PET-OMat-S (machine-learned potential) predicts that trigonal Ag2GeSTe2 [P3m1] has a conventional cell volume (6 atoms) of 139.0 Å³ and a volume per atom of 23.17 Å³.
HSEsol predicts that MgHf2C [R-3m] has a volume of the unit cell (hexagonal axes) of 213.0 Å³ and a number of formula units Z of 3.